Simulation summary

Crystal  Space group  Functional  Result
AsO4Rh  Cmcm  DFT (r2SCAN)  cell volume V (Z = 4) 273.8 Å³; volume per atom 11.41 Å³
Ca4PBiBr2  P2/m  DFT-PBEsol  unit cell volume 231.7 Å³; number of atoms in the cell 8; volume per atom 28.96 Å³